First-principles data

When LaBN (Cmcm) is calculated with DFT-r2SCAN, the heat of formation is -1.22 eV per atom.
When KMgP (P4/nmm) is calculated with DFT-r2SCAN, the high-frequency relative permittivity is 5.34, the frequency of the lowest Γ-point optical mode is 108 cm⁻¹, the highest phonon frequency at Γ with the non-analytical term correction is 365 cm⁻¹ and the Pekar factor 1/ε∞ − 1/ε_0 is 0.0890.
We ran PET-MAD-S 1.6 (machine-learned potential) on HfTaNbN₃ (I4mm) and found that its bulk modulus B is 249 GPa.
We ran RPBE on the (011) surface of SrAl2 (Imma) and found that its DFT-RPBE adsorption energy E_ads of N is -0.91 eV.